{"formula": "BaSrPt₂P₂", "sg": "P-3m1", "xc": "PBEsol", "cell volume (6 atoms) [Å³]": 135.6}
{"formula": "Cu₂Mo₄O₁₃", "sg": "P-1", "xc": "r2SCAN", "cell volume (19 atoms) [Å³]": 276.4, "volume per atom [Å³]": 14.55}
{"formula": "Al₂NP", "sg": "R3m", "xc": "PET-OMat-S+D3(BJ) (machine-learned potential)", "cell volume (hexagonal axes, 12 atoms) [Å³]": 177.4}
{"formula": "TiSn₂Se₆", "sg": "C2/m", "xc": "r2SCAN+rVV10", "cell volume [Å³]": 458.3, "number of atoms in the cell": 18}
{"formula": "PdCoOSe", "sg": "R3m", "xc": "PET-MAD-S 1.6 (machine-learned potential)", "cell volume (hexagonal axes, Z = 3) [Å³]": 165.7}
{"formula": "FeRhPdPt", "sg": "I-4m2", "xc": "r2SCAN", "cell volume (8 atoms) [Å³]": 114.1}
{"formula": "K₂SrHgSbAs", "sg": "Pmc2₁", "xc": "r2SCAN", "cell volume (Z = 2) [Å³]": 388.9}
{"formula": "ThAl₂", "sg": "I4₁/amd", "xc": "r2SCAN", "cell volume (Z = 4) [Å³]": 283.2}
{"formula": "BaHfIrAl", "sg": "F-43m", "xc": "OFR2", "cell volume (16 atoms) [Å³]": 318.8}
{"formula": "SiC", "sg": "Cmmm", "xc": "LDA", "cell volume [Å³]": 112.5, "number of atoms in the cell": 8}
{"formula": "KCd₃Cl₇·4H₂O", "sg": "P2₁/m", "xc": "r2SCAN+rVV10", "cell volume (46 atoms) [Å³]": 729.1}
{"formula": "NaVO₃", "sg": "C2/c", "xc": "r2SCAN", "cell volume (Z = 8) [Å³]": 466.4}
{"formula": "Fe₅Co", "sg": "P2/m", "xc": "HSE12s", "remark": "doubtful: the cell isn't fully relaxed", "cell volume (Z = 1) [Å³]": 78.23}
{"formula": "PbHg₃SeTe₃", "sg": "Pmm2", "xc": "PET-OMat-S+D3(BJ) (machine-learned potential)", "cell volume (Z = 1) [Å³]": 291.9}
{"formula": "Pb₂ZnGe₂O₇", "sg": "P-42₁m", "xc": "r2SCAN", "cell volume (24 atoms) [Å³]": 366.4}
{"formula": "C₁₃H₁₅NO₃", "sg": "Cc", "xc": "r2SCAN+rVV10", "cell volume (128 atoms) [Å³]": 1121, "volume per atom [Å³]": 8.760}
{"formula": "LiCaVF₆", "sg": "P312", "xc": "r2SCAN+U", "cell volume [Å³]": 111.5, "number of atoms in the cell": 9}
{"formula": "ScMo₂O₆", "sg": "P4₂/mnm", "xc": "r2SCAN", "cell volume (Z = 2) [Å³]": 206.8}
{"formula": "GdPd₂Cd", "sg": "Fm-3m", "xc": "r2SCAN", "cell volume [Å³]": 310.9, "number of formula units Z": 4, "volume per atom [Å³]": 19.43}
{"formula": "Be₂Pb₅S₄Se₃", "sg": "R3m", "xc": "PET-OMat-S (machine-learned potential)", "remark": "doubtful: it relaxed to a cell whose proportions differ from the given one's by over 8%", "cell volume (hexagonal axes) [Å³]": 1126, "number of atoms in the cell": 42, "volume per atom [Å³]": 26.81}
{"formula": "ZrTa₂Pd₃Zn₆", "sg": "Imm2", "xc": "r2SCAN", "cell volume (Z = 2) [Å³]": 368.5}
{"formula": "Sc11Cu4Al9", "sg": "Cmmm", "xc": "r2SCAN", "cell volume [Å³]": 878.9, "number of formula units Z": 2}
{"formula": "Co₂PtNiAlSi", "sg": "I2₁2₁2₁", "xc": "LDA", "cell volume [Å³]": 311.1, "number of formula units Z": 4}
{"formula": "Pd₄SeS₇", "sg": "R3", "xc": "PET-OMAD-S (machine-learned potential)", "cell volume (hexagonal axes) [Å³]": 616.1, "number of formula units Z": 3}
{"formula": "zinc-blende GaBi", "sg": "F-43m", "xc": "PBEsol", "cell volume (8 atoms) [Å³]": 253.3}
{"formula": "Sr6S5Te", "sg": "C2/m", "xc": "r2SCAN+rVV10", "cell volume (Z = 2) [Å³]": 691.3, "volume per atom [Å³]": 28.80}
{"formula": "Cs4PtI2", "sg": "Pbam", "xc": "PBE", "cell volume (Z = 2) [Å³]": 805.0}
{"formula": "Be₂Si₅H₁₀", "sg": "P-1", "xc": "r2SCAN", "cell volume (68 atoms) [Å³]": 1190}
{"formula": "hcp Al", "sg": "P6₃/mmc", "xc": "EAM (force field)", "cell volume [Å³]": 34.03, "number of atoms in the cell": 2, "volume per atom [Å³]": 17.02}
{"formula": "MnReAsO7", "sg": "P-3", "xc": "r2SCAN+U+rVV10", "cell volume [Å³]": 253.0, "number of formula units Z": 2, "volume per atom [Å³]": 12.65}
{"formula": "ScIn3Se4Te2", "sg": "Cm", "xc": "r2SCAN+D3(BJ)", "cell volume (Z = 2) [Å³]": 585.3, "volume per atom [Å³]": 29.27}
{"formula": "CrNi5", "sg": "P4/mmm", "xc": "PBEsol", "cell volume (6 atoms) [Å³]": 62.70}